Computed values

Formula	Symmetry	Functional	Remark	Result
α-MoO3	#62	HSE06+D3	D3 may have made this false	volume of the unit cell 201.1 Å³; number of formula units Z 4
orthorhombic Ti2Co3YN4	#38	r2SCAN	-	volume of the unit cell 1766 Å³; number of atoms in the cell 160; volume per atom 11.04 Å³
triclinic GaAg6Mg	#2	r2SCAN	-	volume of the unit cell (Z = 1) 144.1 Å³
monoclinic ZnZr2N	#12	PBEsol	-	volume of the unit cell (Z = 2) 125.7 Å³
orthorhombic MoZrGe2Si2	#38	PET-OMAD-S (machine-learned potential)	-	volume of the unit cell 185.0 Å³; number of formula units Z 2
cubic AgAu3Mn4O12	#204	PBE+U	-	volume of the unit cell (40 atoms) 446.8 Å³
GaAl2P2As	Imm2	PBEsol	-	volume of the unit cell (12 atoms) 253.9 Å³
orthorhombic Nb2Sr2O7	#63	SevenNet-l3i5 (machine-learned potential)	-	volume of the unit cell 642.1 Å³; number of atoms in the cell 44; volume per atom 14.59 Å³
monoclinic Ni3Pt2Co2	#12	MACE-MPA-0 (machine-learned potential)	-	volume of the unit cell 178.0 Å³; number of atoms in the cell 14
triclinic FeCu3K2F12	#2	r2SCAN+U	-	volume of the unit cell 258.8 Å³; number of formula units Z 1
HfTi4N5	Immm	MACE-MPA-0 (machine-learned potential)	-	volume of the unit cell (20 atoms) 201.2 Å³; volume per atom 10.06 Å³
monoclinic CdSe2C2N2	#12	r2SCAN	-	volume of the unit cell (14 atoms) 304.8 Å³
orthorhombic ordered MgTe0.75S0.25	#38	MACE-MPA-0 (machine-learned potential)	-	volume of the unit cell (16 atoms) 520.5 Å³; volume per atom 32.53 Å³
monoclinic WNbTa3	#12	r2SCAN	-	volume of the unit cell 350.0 Å³; number of formula units Z 4
orthorhombic GaPt2Sc	#63	HSE06	-	volume of the unit cell 264.7 Å³; number of formula units Z 4
monoclinic HgPbS2	#12	PBEsol	-	volume of the unit cell 365.4 Å³; number of formula units Z 4; volume per atom 22.84 Å³